Calculated properties

compound	symmetry	system	method	result
InLiSiO4 olivine	-	-	r2SCAN meta-GGA	mean phonon frequency (Li) 311 cm-1; mean phonon frequency (In) 176 cm-1; mean phonon frequency (Si) 584 cm-1; mean phonon frequency (O) 487 cm-1
Ta3Ge2Sn	P3m1	-	PET-OMat-S (machine-learned potential)	formation energy 0.41 eV/atom
tetragonal GaRu3Ge2	P4/mmm	-	r2SCAN meta-GGA	unscreened plasma energy of free electrons 6.45 eV; least unscreened plasma energy over polarisations 5.99 eV; sunlight absorbed by an opaque piece 42 %; daylight through a 10 nm film 28 %; mean interband ε2 from 800 to 2500 nm 9.0
trigonal ordered Cs0.5K0.5SnAs	P3m1	-	HSE06 hybrid DFT	theoretical band gap 0.67 eV
orthorhombic CaAlO4B	Ccc2	hydrogen interstitial (H_i)	r2SCAN with HSE06 band edges	transition level above valence band (+1/-1) 4.38 eV; transition level below conduction band (+1/-1) 2.21 eV
Bi(0001) on Ta2C(0001) (anti-CdI2 structure)	-	-	r2SCAN+rVV10	work of separation 2.58 J/m²; contact angle 0 degrees; spacing 2.36 Å
tetragonal Ru2Ba3O7	I4/mmm	-	r2SCAN meta-GGA	unscreened plasma energy of free electrons 2.73 eV; least unscreened plasma energy over polarisations 0.18 eV; lowest plasmon 1.42 eV; width of clear window above plasmon 0.85 eV; sunlight absorbed by an opaque piece 67 %; daylight through a 10 nm film 86 %
MgCdSeTe	R3m	-	GW (G0W0 from r2SCAN)	theoretical smallest direct gap 2.166 eV